Calculated properties

TiBaNa2Se4 (I-42m) / r²SCAN+rVV10 / unit cell volume: 456.3 Å³ / number of atoms in the cell: 16
Ta5Ge (P-3c1) / DFT (r2SCAN) / unit cell volume (Z = 4): 418.1 Å³
Al3Y2As2 (C2/m) / PET-MAD-S 1.6 (machine-learned potential) / unit cell volume (14 atoms): 284.7 Å³ / volume per atom: 20.33 Å³
PbAu6Sr2 (Fm-3m) / MS1 / unit cell volume: 878.2 Å³ / number of atoms in the cell: 36